compound; symmetry; case; theory; remark; result
monoclinic Mg6SeS5; C2/m; Mg-site vacancy, Wyckoff position 8j (0.24, 0.33, 0.75), chemical potential limit giving the lowest defect formation energy; r2SCAN with HSE06 band edges; -; "defect formation energy at the valence band maximum (q = +2) 0.94 eV; defect formation energy at the valence band maximum (q = +1) 2.44 eV; defect formation energy at the valence band maximum (q = 0) 2.63 eV; defect formation energy at the valence band maximum (q = -1) 3.05 eV; defect formation energy at the valence band maximum (q = -2) 3.99 eV"
rhombohedral GST-124; R3m; Te-site vacancy, 3a (0, 0, 0.44), allowed μ_i giving the lowest defect ΔH_f; r2SCAN+rVV10 with HSE06 band edges; further charges may be stable; "defect formation energy at the valence band maximum (q = +2) 1.60 eV; defect formation energy at the valence band maximum (q = 0) 1.58 eV"
monoclinic TaLi5O5; C2/m; substitutional Cl impurity at the O site, Wyckoff 4i, x = 0.16, y = 0, z = 0.82, growth conditions giving the defect its lowest formation energy; r2SCAN with HSE06 band edges; further charges may be stable; "defect formation energy at the valence band maximum (q = +1) -2.19 eV; defect formation energy at the valence band maximum (q = 0) 2.24 eV"
shcherbinaite (vanadia); -; substitutional Cl impurity at the O site, crystallographic site 4e at (0.25, 0.1, 0.49), synthesis conditions most favoring the defect; r2SCAN+rVV10 with HSE06 band edges; further charges may be stable; defect formation energy at the valence band maximum (q = 0) 1.75 eV
indium orthovanadate-V; -; interstitial O, Δμ at the growth limit of lowest defect ΔH_f; r2SCAN with HSE06 band edges; -; "defect formation energy at the valence band maximum (q = +1) 2.11 eV; defect formation energy at the valence band maximum (q = 0) 3.22 eV; defect formation energy at the valence band maximum (q = -1) 6.05 eV; defect formation energy at the valence band maximum (q = -2) 7.87 eV"
ZrO2; P42/nmc; C on O's site, in the growth that favours it most; r2SCAN with HSE06 band edges; -; "defect formation energy at the valence band maximum (q = +4) -9.12 eV; defect formation energy at the valence band maximum (q = +3) -5.78 eV; defect formation energy at the valence band maximum (q = -1) 7.72 eV; defect formation energy at the valence band maximum (q = -2) 10.43 eV"
zinc-blende gallium(III) arsenide; -; substitutional H impurity at the As site, Δμ at the growth limit of lowest defect ΔH_f; r2SCAN with HSE06 band edges; -; "defect formation energy at the valence band maximum (q = +2) 2.15 eV; defect formation energy at the valence band maximum (q = +1) 2.73 eV; defect formation energy at the valence band maximum (q = 0) 3.04 eV; defect formation energy at the valence band maximum (q = -1) 4.17 eV; defect formation energy at the valence band maximum (q = -2) 5.02 eV; defect formation energy at the valence band maximum (q = -3) 6.82 eV"
cubic barium yttrium tantalate; -; substitutional N impurity at the O site, Δμ at the growth limit of lowest defect ΔH_f; r2SCAN with HSE06 band edges; "further charges may be stable; The perfect crystal gains by a distortion that a defect or a carrier set off in another calculation, so it is probably unstable at 0 K, and these numbers are for the undistorted form"; "defect formation energy at the valence band maximum (q = +3) -1.83 eV; defect formation energy at the valence band maximum (q = +2) -1.17 eV; defect formation energy at the valence band maximum (q = +1) 0.45 eV; defect formation energy at the valence band maximum (q = 0) 1.91 eV; defect formation energy at the valence band maximum (q = -1) 3.80 eV"